Calculated properties

Formula & Space group & System & Functional & Remark & Result \\
\hline
perovskite HfSrS$_3$ & Pnma & S vacancy defect (VS), 4c (0.48, 0.25, 0.59) & r²SCAN with HSE06 band edges & further charges may be stable & (+/2+) CTL above the VBM 2.31 eV; (+/2+) CTL below the CBM 0.02 eV; (0/+) CTL above the VBM 2.32 eV; (0/+) CTL below the CBM 0.00 eV \\
AgGaTeSe & Cc & Ga vacancy & r²SCAN+rVV10 with HSE06 band edges & further charges may be stable & (3-/2-) CTL above the VBM 1.07 eV; (3-/2-) CTL below the CBM 0.22 eV \\
hafnium zirconium oxide HfZrO$_4$ & Pc & Ta–La complex (TaHf–LaZr), ordered alloy & HSE06 hybrid DFT & some electrons of La_Zr–Ta_Hf(-4) may be the host's own & (4-/-) CTL above the VBM 5.15 eV; (4-/-) CTL below the CBM 0.44 eV \\
anatase TiO2 & I41/amd & interstitial F & r²SCAN with HSE06 band edges & - & (2+/3+) CTL above the VBM 0.23 eV; (2+/3+) CTL below the CBM 3.41 eV; (+/2+) CTL above the VBM 0.73 eV; (+/2+) CTL below the CBM 2.91 eV; (-/+) CTL above the VBM 2.19 eV; (-/+) CTL below the CBM 1.45 eV \\
Ga5As3Se3 & Pmm2 & Mg on Ga's site, site 2g at 0 0.34 0.01 & HSE06 hybrid DFT & further charges may be stable & (0/+) CTL above the VBM 0.27 eV; (0/+) CTL below the CBM 1.20 eV; (-/0) CTL above the VBM 0.44 eV; (-/0) CTL below the CBM 1.03 eV \\
orthorhombic BaB$_2$Se$_6$ & Cmce & F substitutional on Se (FSe), Wyckoff site 16g, x = 0.21, y = 0.19, z = 0.59 & r²SCAN with HSE06 band edges & - & (0/+) CTL above the VBM 0.77 eV; (0/+) CTL below the CBM 1.94 eV; (-/0) CTL above the VBM 0.84 eV; (-/0) CTL below the CBM 1.87 eV \\
defect spinel Ti$_3$Zn$_2$O$_8$ & - & Zn self-interstitial (Zn$_{i}$) & r²SCAN with HSE06 band edges & further charges may be stable & (+/2+) CTL above the VBM 3.73 eV; (+/2+) CTL below the CBM 0.69 eV \\
tetragonal strontium gallium oxide Sr$_3$Ga$_2$O$_6$ & I4/mmm & N substitutional on O (NO), Wyckoff site 8g, x = 0, y = 0.5, z = 0.08 & r²SCAN with HSE06 band edges & - & (-/0) CTL above the VBM 2.15 eV; (-/0) CTL below the CBM 0.71 eV \\